Computed values

According to r2SCAN+rVV10, Ac4N2Se2S in No. 12 has a mean Bader basin volume (Ac) of 25.4 Å³, a mean Bader basin volume (N) of 17.7 Å³, a mean Bader basin volume (Se) of 38.4 Å³ and a mean Bader basin volume (S) of 27.9 Å³. According to r2SCAN, BiSc6P2Te3 in No. 12 has a mean Bader basin volume (Sc) of 11.9 Å³, a mean Bader basin volume (Bi) of 37.3 Å³, a mean Bader basin volume (P) of 29.9 Å³ and a mean Bader basin volume (Te) of 37.5 Å³. At the r2SCAN level, Zn5Au3 in No. 12 shows a mean Bader basin volume (Au) of 21.2 Å³ and a mean Bader basin volume (Zn) of 12.6 Å³. According to r2SCAN, InCo in No. 191 has a mean Bader basin volume (Co) of 14.0 Å³ and a mean Bader basin volume (In) of 21.5 Å³. At the r2SCAN+rVV10 level, LaY2ScBi4 in P2/m shows a mean Bader basin volume (La) of 23.6 Å³, a mean Bader basin volume (Y) of 17.7 Å³, a mean Bader basin volume (Sc) of 13.8 Å³ and a mean Bader basin volume (Bi) of 44.7 Å³. According to r2SCAN, PtWTi2 in No. 123 has a mean Bader basin volume (Ti) of 9.6 Å³, a mean Bader basin volume (W) of 21.0 Å³ and a mean Bader basin volume (Pt) of 22.4 Å³. At the r2SCAN level, Pt4Pd3Ta2 in No. 12 shows a mean Bader basin volume (Ta) of 12.2 Å³, a mean Bader basin volume (Pd) of 14.9 Å³ and a mean Bader basin volume (Pt) of 17.4 Å³. According to r2SCAN+rVV10, Ce2CaRb3S6 in No. 12 has a mean Bader basin volume (Rb) of 27.9 Å³, a mean Bader basin volume (Ca) of 13.8 Å³, a mean Bader basin volume (Ce) of 19.4 Å³ and a mean Bader basin volume (S) of 34.2 Å³. According to r2SCAN, alpha-V2Mg2O7 has a mean Bader basin volume (Mg) of 4.7 Å³, a mean Bader basin volume (V) of 7.5 Å³ and a mean Bader basin volume (O) of 14.9 Å³. At the r2SCAN+rVV10 level, NbTe4I in No. 14 shows a mean Bader basin volume (Nb) of 14.6 Å³, a mean Bader basin volume (Te) of 35.2 Å³ and a mean Bader basin volume (I) of 45.2 Å³. At the r2SCAN level, MgAl2O4 spinel in Fd-3m shows a mean Bader basin volume (Mg) of 5.0 Å³, a mean Bader basin volume (Al) of 3.2 Å³ and a mean Bader basin volume (O) of 13.7 Å³. At the r2SCAN level, Au10Pd2Sr in No. 69 shows a mean Bader basin volume (Sr) of 17.8 Å³, a mean Bader basin volume (Pd) of 15.9 Å³ and a mean Bader basin volume (Au) of 19.6 Å³. According to r2SCAN, CsCdPO4 in P21 has a mean Bader basin volume (Cs) of 35.8 Å³, a mean Bader basin volume (Cd) of 17.2 Å³, a mean Bader basin volume (P) of 2.9 Å³ and a mean Bader basin volume (O) of 16.9 Å³. At the r2SCAN+rVV10 level, Sr11Sb10 in No. 139 shows a mean Bader basin volume (Sr) of 21.4 Å³ and a mean Bader basin volume (Sb) of 47.8 Å³. At the r2SCAN+rVV10 level, Cd3Cu2Br8 in No. 12 shows a mean Bader basin volume (Cu) of 15.1 Å³, a mean Bader basin volume (Cd) of 16.9 Å³ and a mean Bader basin volume (Br) of 33.2 Å³. According to r2SCAN, Al2FeSe3S in No. 1 has a mean Bader basin volume (Fe) of 14.5 Å³, a mean Bader basin volume (Al) of 6.0 Å³, a mean Bader basin volume (Se) of 35.6 Å³ and a mean Bader basin volume (S) of 32.1 Å³. According to r2SCAN+rVV10, Ca4TeSe3 in No. 13 has a mean Bader basin volume (Ca) of 14.0 Å³, a mean Bader basin volume (Te) of 45.5 Å³ and a mean Bader basin volume (Se) of 38.9 Å³. According to r2SCAN+rVV10, NaRhCl4 in C2/c has a mean Bader basin volume (Na) of 9.2 Å³, a mean Bader basin volume (Rh) of 13.2 Å³ and a mean Bader basin volume (Cl) of 29.1 Å³. At the r2SCAN level, GdPS in No. 62 shows a mean Bader basin volume (Gd) of 16.1 Å³, a mean Bader basin volume (P) of 21.1 Å³ and a mean Bader basin volume (S) of 24.5 Å³. According to r2SCAN, Na3K2P3O10 in No. 15 has a mean Bader basin volume (K) of 19.1 Å³, a mean Bader basin volume (Na) of 8.9 Å³, a mean Bader basin volume (P) of 2.9 Å³ and a mean Bader basin volume (O) of 17.6 Å³. According to r2SCAN, Ga3InRh in No. 1 has a mean Bader basin volume (Rh) of 19.4 Å³, a mean Bader basin volume (In) of 22.8 Å³ and a mean Bader basin volume (Ga) of 18.2 Å³. According to r2SCAN, CuPd2Ti in No. 139 has a mean Bader basin volume (Ti) of 9.5 Å³, a mean Bader basin volume (Pd) of 17.1 Å³ and a mean Bader basin volume (Cu) of 12.5 Å³. According to r2SCAN, ReBa2CsO6 in No. 148 has a mean Bader basin volume (Cs) of 31.9 Å³, a mean Bader basin volume (Ba) of 25.8 Å³, a mean Bader basin volume (Re) of 8.6 Å³ and a mean Bader basin volume (O) of 15.4 Å³. According to r2SCAN, Rh2YSi2 in No. 129 has a mean Bader basin volume (Y) of 14.6 Å³, a mean Bader basin volume (Rh) of 20.5 Å³ and a mean Bader basin volume (Si) of 13.2 Å³. According to r2SCAN, Y6Ru5In in Cmmm has a mean Bader basin volume (Y) of 14.8 Å³, a mean Bader basin volume (Ru) of 26.2 Å³ and a mean Bader basin volume (In) of 26.3 Å³. At the r2SCAN level, PtTaSi in No. 189 shows a mean Bader basin volume (Ta) of 13.8 Å³, a mean Bader basin volume (Pt) of 19.9 Å³ and a mean Bader basin volume (Si) of 11.6 Å³. At the r2SCAN level, Pd2Gd2O5 in No. 84 shows a mean Bader basin volume (Gd) of 13.9 Å³, a mean Bader basin volume (Pd) of 15.4 Å³ and a mean Bader basin volume (O) of 11.3 Å³. According to r2SCAN, Ag2MoO5 in C2/c has a mean Bader basin volume (Ag) of 17.4 Å³, a mean Bader basin volume (Mo) of 11.2 Å³ and a mean Bader basin volume (O) of 15.4 Å³. According to r2SCAN, Na2NiH6 in Fm-3m has a mean Bader basin volume (Na) of 9.1 Å³, a mean Bader basin volume (Ni) of 11.6 Å³ and a mean Bader basin volume (H) of 9.5 Å³. According to r2SCAN, UCuGa in P63/mmc has a mean Bader basin volume (U) of 20.5 Å³, a mean Bader basin volume (Cu) of 15.2 Å³ and a mean Bader basin volume (Ga) of 17.2 Å³. According to r2SCAN+U, Rb8Ni3O8 in C2/m has a mean Bader basin volume (Rb) of 27.8 Å³, a mean Bader basin volume (Ni) of 18.9 Å³ and a mean Bader basin volume (O) of 19.1 Å³. At the r2SCAN level, CuBC4N4 in No. 215 shows a mean Bader basin volume (Cu) of 13.9 Å³, a mean Bader basin volume (B) of 2.0 Å³, a mean Bader basin volume (C) of 13.1 Å³ and a mean Bader basin volume (N) of 22.0 Å³.